Computed values

crystal; case; method; computed gap at face [eV]
(10-10)-oriented hexagonal FeInO3 surface; top layer FeO2, then In2O2; r2SCAN+U; 1.20